Calculated properties

amorphous HfO$_{2}$-TiO$_{2}$-ZrO$_{2}$ (35 mol% TiO$_{2}$ and 30 mol% ZrO$_{2}$, balance HfO$_{2}$); r2SCAN+rVV10 (remark: a learned potential made the glass); minimum thermal conductivity at 300 K (Cahill-Pohl model) 1.0 W/(m K); high-temperature amorphous limit of thermal conductivity (Cahill–Pohl) 1.1 W/(m K); compressional wave velocity 5.27 km/s; shear wave velocity 2.77 km/s
BaP$_{3}$ [C2/m]; r2SCAN shifted to the HSE06 gap; index of refraction at 589 nm for light polarized 11° from the c-axis 3.30; refractive index at 589 nm for light polarized along b 3.73; n (λ = 589 nm, E at 13° to a) 3.79
CoClF$_{2}$ [P$\bar{1}$]; HSE06; computed minimum direct band gap 3.30 eV
ordered Sr$_{0.5}$Ca$_{0.5}$AgAs$_{0.5}$P$_{0.5}$ [P$\bar{3}$m1], 2 + 2 superlattice; r2SCAN; incompressibility 61 GPa
ordered Sn$_{0.25}$Si$_{0.75}$O$_{2}$ [Immm]; PBEsol (remark: doubtful: two programs disagree under PBEsol); lowest zone-center optical phonon frequency (negative if imaginary) 93.61 cm-1
ordered MgTe$_{0.2}$Se$_{0.8}$ [I$\bar{4}$m2]; r2SCAN (remark: signs depend on the cell's orientation); NLO coefficient d31 -4.42 pm/V
Ga$_{3}$Bi [P4mm], Sb$_{Bi}$, 1 in 8; HSE06; density of states N(E) averaged over approximately E$_{F}$ ± 0.4 eV 0.403 states/eV per atom
Mo$_{5}$Pt$_{3}$ [Cmmm]; HSE06; incompressibility 302 GPa
NpNiSi$_{3}$ [I4mm]; r2SCAN; shortest Ni–Si distance 2.25 Å; shortest Np–Si distance 3.02 Å
NaHgCl$_{3}$ [Pnma], conduction-band electrons; HSE06 + spin-orbit coupling; maximum PF/τ at 300 K 3.0 ×10¹⁰ W/(m K² s); maximum PF/τ at 600 K 7.8 ×10¹⁰ W/(m K² s); maximum PF/τ at 900 K 13 ×10¹⁰ W/(m K² s)
KTl2InF6 [I4/m]; r2SCAN; shortest In–F distance 2.08 Å; shortest K–F distance 2.55 Å; shortest Tl–F distance 2.82 Å
KLiTlBr$_{3}$ [P2$_{1}$/m]; r2SCAN+rVV10; potassium 3p occupation number per atom 6.0; centre of gravity of the occupied K 3p states with respect to the top of the valence band -12.35 eV; thallium 6s occupation number per atom 1.9; centre of gravity of the occupied Tl 6s states with respect to the top of the valence band -3.28 eV; thallium 6p occupation number per atom 0.8; bromine 4p occupation number per atom 5.6
Tl$_{3}$PbIn$_{3}$Br$_{8}$ [R$\bar{3}$m]; r2SCAN+rVV10; energy above the convex hull 68 meV/atom; cohesive energy 2.83 eV atom⁻¹; mass density 5.30 g/cm^3; SOC-corrected formation energy -0.772 eV atom⁻¹
SrAuIn$_{4}$ [Pmma]; r2SCAN; computed electronic band gap E$_{g}$ with SOC included 0.00 eV
Nb$_{7}$Ru$_{6}$B$_{8}$ [P6/m]; r2SCAN; ω$_{p}$ 2.6 eV; root mean square electron velocity on the Fermi surface 0.26 ×10⁶ m/s; spin-summed density of states at the Fermi energy 0.42 per eV per atom; EPC constant λ 0.51; electron–phonon transport coupling constant λ$_{tr}$ 0.51; median phonon energy weighted by α_tr²F(ω)/ω 25 meV
ordered Ta$_{0.2}$Nb$_{0.8}$Ru [P4/m]; PBEsol; E$_{f}$ -0.22 eV atom⁻¹